Simulation summary

r2SCAN meta-GGA gives Mo₂Hf₄La (C2/m) a density of 11.33 g/cm³, an energy above competing phases of 69 meV/atom, a cohesive energy of 5.81 eV/atom and a states at Fermi level of 0.93 per eV per atom.
r2SCAN meta-GGA gives Y6PbGeC2 (Fm-3m) a density of 6.057 g/cm³, a mean distance to the nearest neighbour of 2.631 Å, a lattice constant a of 9.720 Å, a mean distance from Ge to its 12 nearest neighbours of 3.436 Å and a mean distance from Pb to its 12 nearest neighbours of 3.436 Å.
r2SCAN meta-GGA gives La15Ni20BP20O10 (I4/m) (no spin) a density of 6.26 g/cm³, a cohesive energy of 5.53 eV/atom and a states at Fermi level of 0.376 per eV per atom.
r2SCAN meta-GGA predicts that Ta2Nb2AsSb3 (Pmm2) has a density of 10.09 g/cm³, a mean distance to the nearest neighbour of 2.731 Å, a lattice constant a of 3.617 Å, a lattice constant b of 3.657 Å, a lattice constant c of 12.29 Å and a mean distance from the Sb site to its 6 nearest neighbours of 2.786 Å.